Simulation summary

| crystal | symmetry | method | result |
|---|---|---|---|
| CeNiSn | Pnma | r²SCAN | closest Ni–Sn contact distance 2.62 Å; closest Ce–Ni contact distance 2.93 Å |
| C14H16Cl2PtS2 | P-1 | r2SCAN+rVV10 | closest C–H contact distance 1.08 Å; shortest C–C distance 1.39 Å; closest C–S contact distance 1.78 Å; closest Pt–S contact distance 2.30 Å; closest Pt–Cl contact distance 2.31 Å |
| Ta2CrFe3 | R-3m | r²SCAN | closest Cr–Fe contact distance 2.42 Å; closest Ta–Fe contact distance 2.82 Å |
| CePdP | P6_3/mmc | r²SCAN | closest Pd–P contact distance 2.45 Å; closest Ce–P contact distance 3.14 Å |
| Ag5Br4Cl2 | C2/m | r2SCAN+rVV10 | closest Ag–Br contact distance 2.60 Å; closest Ag–Cl contact distance 2.71 Å |
| Mg14NiCu | Amm2 | r²SCAN | closest Mg–Ni contact distance 2.70 Å; closest Mg–Cu contact distance 2.73 Å; shortest Mg–Mg distance 2.93 Å |
| Li3Cu3MnO8 | R-3m | r2SCAN+U | closest Mn–O contact distance 1.89 Å; closest Cu–O contact distance 1.98 Å; closest Li–O contact distance 2.11 Å |
| Ca3Co4Si4 | I-43m | r²SCAN | closest Co–Si contact distance 2.25 Å; closest Ca–Si contact distance 2.90 Å |
| Na2NiPd2O6 | C2/m | r2SCAN+U | closest Pd–O contact distance 2.01 Å; closest Ni–O contact distance 2.04 Å; closest Na–O contact distance 2.38 Å |
| TiNbMn | Imma | r²SCAN | closest Nb–Mn contact distance 2.56 Å; closest Ti–Mn contact distance 2.92 Å |
| Ni6PdPt3 | P21/m | r²SCAN | closest Ni–Pt contact distance 2.51 Å; shortest Ni–Ni distance 2.54 Å; closest Ni–Pd contact distance 2.57 Å |
| Sr2CuCl6 | P2_1/c | r2SCAN+rVV10 | closest Cu–Cl contact distance 2.28 Å; closest Sr–Cl contact distance 2.93 Å |
| Ba2GeBr6 | P2_1/c | r2SCAN+rVV10 | closest Ge–Br contact distance 2.77 Å; closest Ba–Br contact distance 3.25 Å |
| YHfIn | P4/nmm | r²SCAN | closest Hf–In contact distance 3.07 Å; closest Y–In contact distance 3.16 Å |
| Zr2Pd2Zn3 | C2/m | r²SCAN | shortest Zn–Zn distance 2.46 Å; closest Pd–Zn contact distance 2.57 Å; closest Zr–Pd contact distance 2.77 Å |
| NaAgPuBr6 | P-31c | r2SCAN+U | closest Pu–Br contact distance 2.77 Å; closest Ag–Br contact distance 2.88 Å; closest Na–Br contact distance 2.95 Å |
| Ba2TiNbO6 | Fm-3m | r²SCAN | closest Ti–O contact distance 2.02 Å; closest Nb–O contact distance 2.03 Å; closest Ba–O contact distance 2.86 Å |
| VW4Mo | P-3m1 | r²SCAN | shortest W–W distance 2.69 Å; closest V–Mo contact distance 2.71 Å; closest V–W contact distance 2.71 Å |
| BaSi | Pnma | r²SCAN | shortest Si–Si distance 2.49 Å; closest Ba–Si contact distance 3.42 Å |
| Sc4PdSnO | Cmcm | r²SCAN | closest Sc–O contact distance 2.16 Å; closest Sc–Pd contact distance 2.61 Å; closest Sc–Sn contact distance 2.86 Å |
| YPd3Au4 | Immm | r²SCAN | shortest Au–Au distance 2.85 Å; closest Pd–Au contact distance 2.88 Å; closest Y–Pd contact distance 2.88 Å |
| Na3HfV2S6 | C2/m | r²SCAN | closest V–S contact distance 2.46 Å; closest Hf–S contact distance 2.53 Å; closest Na–S contact distance 2.79 Å |
| ScTiTe4 | P2/m | r2SCAN+rVV10 | closest Ti–Te contact distance 2.78 Å; closest Sc–Te contact distance 2.87 Å |
| CaLaAg2 | P4/mmm | r²SCAN | closest Ca–Ag contact distance 3.23 Å; closest La–Ag contact distance 3.27 Å |
| NaAcFeH6 | P3m1 | r²SCAN | closest Fe–H contact distance 1.60 Å; closest Na–H contact distance 2.34 Å; closest Ac–H contact distance 2.50 Å |
| Ba3Eu2Si2N6 | C2/c | r²SCAN | closest Si–N contact distance 1.74 Å; closest Eu–N contact distance 2.43 Å; closest Ba–N contact distance 2.66 Å |
| Sr2Au3AlGe4 | P-4m2 | r²SCAN | closest Au–Ge contact distance 2.55 Å; closest Al–Ge contact distance 2.66 Å; closest Sr–Au contact distance 3.32 Å |
| Y3Ir2In3 | P-62m | r²SCAN | closest Y–Ir contact distance 2.92 Å; closest Ir–In contact distance 2.95 Å |
| Mg2Pt3Al | Cmmm | r²SCAN | closest Pt–Al contact distance 2.62 Å; closest Mg–Pt contact distance 2.65 Å |
| Ag3Au2Zn9 | C2/m | r²SCAN | shortest Zn–Zn distance 2.50 Å; closest Au–Zn contact distance 2.65 Å; closest Ag–Zn contact distance 2.68 Å; shortest Ag–Ag distance 2.70 Å |
| YCu2Ge2 | I4/mmm | r²SCAN | closest Cu–Ge contact distance 2.42 Å; closest Y–Ge contact distance 3.10 Å |
| Rb2KGa3F12 | R-3m | r²SCAN | closest Ga–F contact distance 1.82 Å; closest K–F contact distance 2.66 Å; closest Rb–F contact distance 2.75 Å |